Simulation summary

LaYZnGa in F-43m by DFT-r2SCAN -> unscreened Drude plasma frequency ħω_p 3.47 eV, lowest plasmon frequency 12.57 eV, αs (opaque sample) 42 %, visible light transmittance of a 10 nm film 19 %, mean interband ε″ (800–2500 nm) 30